ZnSe / r2SCAN+rVV10 / exothermicity of the reaction with Mg(s): 1.29 eV per Mg atom / first-step mass gain due to Mg uptake: 16.8 %